DFT results

Q: What does r²SCAN give for Be4Al7BO16 (P1)?
A: The magnetic moment is 0.00 μB/formula unit.

Q: What does r²SCAN give for Ca3CrN4 (P-421c, No. 114)?
A: The magnetic moment per formula unit is 0.00 μB.

Q: What does PBE+U give for Cs4VO4 (C2/c, No. 15) (remark: another spin order may be lower)?
A: The net moment is 1.00 μB/formula unit.

Task: estimate the GGA-PBE result for MgPd2Ga (Fm-3m, No. 225).
Answer: net magnetic moment 0.00 μB/formula unit